I4/mmm SrO2(001) on P42/nmc ZrO2(001) was studied in r2SCAN+rVV10 with HSE06 band edges, where its valence offset (film less substrate) equals 0.37 eV and its conduction offset (film less substrate) equals -0.62 eV. Within HSE06, A-site-ordered perovskite ErCu₃Fe₄O₁₂ (remark: 4f moments left out) is found to have a sizes of the largest moments within atomic spheres (Fe) of 3.97 μB. Within r2SCAN, LiCeCuS₃ (P2₁/m) is found to have an energy above hull of 33 meV/atom, a cohesive energy of 4.52 eV/atom and a density of 4.44 g/cm³. Mo₂CrTaN₄ (P3̄m1) was studied in PBEsol, where its calculated band gap equals 0.00 eV. Within r2SCAN + spin-orbit coupling, AgInTeSe (I2₁2₁2₁) (remark: The undoped crystal's own electrons and holes change the coefficient by 10 μV/K or more up to 10¹⁸ per cm³ at 600 K and up to 10¹⁹ at 900 K, and the second set's often at heavier doping and lower temperature too. Those values, of which some even have their sign reversed, hang on the gap, and on giving electrons and holes the same relaxation time. r2SCAN usually makes a gap too narrow. HSE06 gives these bands a gap of 0.81 eV) is found to have a undoped conductivity over relaxation time (a, 300 K) of 0.00078 ×10¹⁸ per Ω m s, a undoped conductivity over relaxation time (a, 600 K) of 0.084 ×10¹⁸ per Ω m s, a undoped conductivity over relaxation time (a, 900 K) of 0.49 ×10¹⁸ per Ω m s, a undoped conductivity over relaxation time (b, 300 K) of 0.00066 ×10¹⁸ per Ω m s, a undoped conductivity over relaxation time (b, 600 K) of 0.073 ×10¹⁸ per Ω m s and a undoped conductivity over relaxation time (b, 900 K) of 0.43 ×10¹⁸ per Ω m s. Within PBEsol+DMFT, Mg₃Co₄Si₄ (I4̄3m) is found to have a largest lasting moment of a d shell in the paramagnet of 0.048 μB, a largest instantaneous moment of a d shell of 1.311 μB and a mass enhancement of the quasiparticles of 1.172. Within r2SCAN with HSE06 band edges, a missing Ca atom in SrCa₄O₅ (C2/m) (site 4i at 0.4 0 0.6) is found to have an emission width at 300 K (electron capture at charge -1) of 0.58 eV. The (103) face of Zr₂Nb₂Pt (I4/mmm) was studied in r2SCAN+rVV10, where its surface energy equals 2.21 J/m2.